When RuTiSrNaO6 (space group F-43m) is calculated with r2SCAN meta-GGA, the total magnetic moment is 0.00 μB per formula unit. We ran PBEsol+SOC on FeCoPd6 (space group P4/mmm) and found that its net magnetic moment is 7.14 μB/formula unit.